Simulation summary

PBEsol+DMFT run on tetragonal Cu4IrRh (space group P4/mmm, No. 123) finished: electronic specific heat coefficient C_el/T = 17.718 mJ/(mol K²)
PBEsol+DMFT run on trigonal VNb2Zr2N5 (space group P3m1, No. 156), in the unit cell of Ta2Nb2VN5 finished: electronic specific heat coefficient C_el/T = 10.14 mJ/(mol K²)
PBEsol+DMFT run on tetragonal Sn2Cr (space group I4/mmm, No. 139) finished: electronic specific heat coefficient C_el/T = 25.335 mJ/(mol K²)
PBEsol+DMFT run on RhNi2Zn3 (space group P4/mmm) finished: electronic specific heat coefficient C_el/T = 5.574 mJ/(mol K²)